{"formula": "SnNb3Ta4", "sg": "P4/mmm", "xc": "r²SCAN", "5p orbital population per Sn atom (occupied states)": 2.9, "band center ε_5p − EF of occupied Sn states [eV]": -3.60}
{"formula": "SnU3Rb2S8", "sg": "R3m", "xc": "r²SCAN+rVV10", "volume magnetization μ0M [T]": 0.15}
{"formula": "In2RbKAs2O", "sg": "Cm", "xc": "r²SCAN", "remark": "doubtful", "directionally averaged hole effective mass (harmonic mean) [mₑ]": 0.391}
{"formula": "InCuMg", "sg": "Pnma", "xc": "r²SCAN", "mean Bader charge on magnesium atoms [e]": 1.51, "mean Bader charge on copper atoms [e]": -0.96, "mean Bader charge on indium atoms [e]": -0.55}
{"formula": "RbNaO", "sg": "F-43m", "xc": "HSE06+BSE", "lowest direct exciton binding energy [eV]": 0.626, "optical gap (lowest bright exciton) [eV]": 2.495, "strong-absorption edge at α = 10 × 10⁴ cm⁻¹ [eV]": 2.344}
{"formula": "zinc-blende GaAs", "sg": "F-43m", "case": "Se on As's site", "xc": "r²SCAN with HSE06 band edges", "remark": "further charges may be stable", "donor level (0/+1) below Ec [eV]": 0.01, "observed": "GaAs (F-43m): defect level below the conduction band 0.006 eV (for Se, donor)"}
{"formula": "FeMgGe2O6", "sg": "C2/c", "xc": "r²SCAN+U", "rms atomic displacement of magnesium per Cartesian direction at 0 K [Å]": 0.051, "rms atomic displacement of iron per Cartesian direction at 0 K [Å]": 0.041, "rms atomic displacement of germanium per Cartesian direction at 0 K [Å]": 0.035, "rms atomic displacement of oxygen per Cartesian direction at 0 K [Å]": 0.054}
{"formula": "AlZn5Pd6", "sg": "Immm", "xc": "r²SCAN", "Im ε_inter at ħω = 0.5 eV": 24, "Im ε_inter at ħω = 0.75 eV": 17, "Im ε_inter at ħω = 1 eV": 13, "Im ε_inter at ħω = 1.25 eV": 11, "Im ε_inter at ħω = 1.5 eV": 9.2, "Im ε_inter at ħω = 2 eV": 7.7}
{"formula": "PuKO2", "sg": "R-3m", "xc": "r²SCAN", "formation energy from the elements [eV per atom]": -2.7}
{"formula": "CaCo2N2", "sg": "I4/mcm", "xc": "r²SCAN", "cell volume per atom [Å³ per atom]": 14}
{"formula": "Ca2Pb (dicalcium plumbide)", "sg": "Pnma", "case": "point defect H_i, in the growth that favours it most", "xc": "r²SCAN with HSE06 band edges", "defect formation energy at the valence band maximum (q = +1) [eV]": 1.40, "defect formation energy at the valence band maximum (q = 0) [eV]": 0.62, "defect formation energy at the valence band maximum (q = -1) [eV]": 0.63}
{"formula": "LaInO3 (lanthanum indate)", "sg": "P63/mmc", "case": "(10-10) surface, InO2-terminated, with La2O2 beneath, from the bulk band edges", "xc": "HSE06", "conduction band minimum below the vacuum level [eV]": 2.9}
{"formula": "Rh4RuTa5", "sg": "P4/mmm", "xc": "r²SCAN", "modulus of elasticity in shear [GPa]": 77.0, "E [GPa]": 210, "Poisson's ratio ν": 0.36, "crystallographic density Dx [g/cc]": 15, "modulus of hydrostatic compression [GPa]": 257, "universal anisotropy factor AU": 0.84}
{"formula": "LiCs5As2", "sg": "P63/mmc", "xc": "r²SCAN+rVV10 shifted to the HSE06 gap", "computed offset of the absorption onset above the band gap [eV]": 0.68, "photon energy at which the direct absorption coefficient reaches 10 μm⁻¹ [eV]": 1.70, "direct-transition absorption coefficient α(589 nm) [per μm]": 15, "η_max of an ideal 0.5 μm thick solar cell (direct transitions only) [%]": 13.0}
{"formula": "ScYO2Se", "sg": "P21/m", "case": "point defect Y_Sc, in the growth that favours it most", "xc": "r²SCAN with HSE06 band edges", "formation energy (EF = Eg/2) [eV]": 0.07}
{"formula": "Ga5In2Mg5", "sg": "C2/m", "xc": "r²SCAN", "ρλ figure of merit along the worst transport axis [×10⁻¹⁶ Ω m²]": 13.7}
{"formula": "Mg3Pd5Ag", "sg": "P63/mcm", "xc": "r²SCAN", "CIELAB lightness L*": 80, "colour parameter a*": -1, "CIE 1976 b* coordinate": 4, "colour coordinate C* (CIELAB)": 4}
{"formula": "Ni2Cr", "sg": "Cmcm", "xc": "r²SCAN", "chromium electric field gradient (Vzz) [×10²¹ V/m²]": -0.98, "EFG asymmetry (Cr)": 0.30, "size of the Cr NMR quadrupolar coupling CQ [MHz]": 3.56, "highest Cr NQR frequency [MHz]": 1.81}
{"formula": "Ge2SiN4", "sg": "P21/m", "xc": "r²SCAN", "formation energy from the elements [eV per atom]": -0.5}
{"formula": "C6H4Cl2CuN2S (010)", "sg": "P21/m", "case": "Cl-terminated, with Cu beneath, from the bulk band edges", "xc": "r²SCAN+rVV10", "conduction band minimum below the vacuum level [eV]": 5.6}
{"formula": "RhIr3", "case": "(111)-oriented film, about 9 Å thick, with Zr for the outermost Rh", "xc": "PBEsol+DMFT", "largest screened d-shell local moment in the paramagnetic phase [μ_B]": 0.040, "maximum instantaneous local moment of a d shell [μ_B]": 1.283, "quasiparticle mass enhancement factor m*/mb": 1.016}
{"formula": "AlBeCuSi2S7", "sg": "P31", "xc": "r²SCAN", "high-frequency dielectric constant ε∞ (r2SCAN)": 4.75}
{"formula": "Np2MgBa3O9", "sg": "C2", "xc": "r²SCAN+U", "2p orbital population per O atom (occupied states)": 4.9, "VBM-referenced center of mass of the occupied O 2p partial DOS [eV]": -3.00}
{"formula": "MgV3S6O24", "sg": "P1", "xc": "r²SCAN+U", "energy above the convex hull [meV per atom]": 0.0, "crystallographic density Dx [g/cc]": 2.86}